Simulation summary

Cu2Al3:Co,Zn (4 Co_Cu per 8 Cu sites, 4 Zn_Al per 12 Al sites)
functional: r²SCAN
remark: it fails the test of stability
volume change relative to the constituent elements: 0.743 %
formation enthalpy: -0.224 eV/atom
decomposition energy (compound minus competing phases): 0.101 eV/atom

bulk NiBi3
functional: r²SCAN
volume change relative to the constituent elements: -8.64 %
formation enthalpy: 10.00 kJ/mol
decomposition energy (compound minus competing phases): 10.0 kJ/mol
E: 25.3 GPa
bulk modulus: 22 GPa
isotropic shear modulus G: 10 GPa